r2SCAN predicts that tetragonal Au4 Cu4 Pt1 (I4/mmm) has a resistivity times mean free path along worst axis of 12.4 ×10⁻¹⁶ Ω m².
r2SCAN predicts that hexagonal Ca1 Ru2 Zn3 (P6/mmm) has a resistivity times mean free path along worst axis of 37.1 ×10⁻¹⁶ Ω m².
r2SCAN predicts that orthorhombic Co2 Ge2 Ni1 (Pmma) has a resistivity times mean free path along worst axis of 28.9 ×10⁻¹⁶ Ω m² and a spin polarisation of current of 4 %.
r2SCAN predicts that tetragonal Ga3 Pd1 Sc4 (P4/mmm) has a resistivity times mean free path along worst axis of 42.7 ×10⁻¹⁶ Ω m².
r2SCAN predicts that orthorhombic Rh5 Sb3 Sr1 (Cmcm) has a resistivity times mean free path along worst axis of 53.2 ×10⁻¹⁶ Ω m².
r2SCAN gives TiFe2Zn (P4/mmm) a resistivity times mean free path along worst axis of 13.4 ×10⁻¹⁶ Ω m² and a spin polarisation of current of 21 %.
r2SCAN predicts that orthorhombic Ag1 Si1 Y2 (Amm2) has a resistivity times mean free path along worst axis of 47.7 ×10⁻¹⁶ Ω m².
r2SCAN gives CaTaRh (P4/nmm) a resistivity times mean free path along worst axis of 91.1 ×10⁻¹⁶ Ω m².
r2SCAN gives Y6RhPt5 (Immm) a resistivity times mean free path along worst axis of 12.6 ×10⁻¹⁶ Ω m².
r2SCAN gives tetragonal Ba2 Ge3 Ni1 Pt4 (P-4m2) a resistivity times mean free path along worst axis of 69.8 ×10⁻¹⁶ Ω m².
r2SCAN+rVV10 predicts that monoclinic Ca5 Te6 Y1 (C2/m) has a resistivity times mean free path along worst axis of 48.0 ×10⁻¹⁶ Ω m².
r2SCAN predicts that monoclinic Pt2 Y3 Zn4 (C2/m) has a resistivity times mean free path along worst axis of 18.1 ×10⁻¹⁶ Ω m².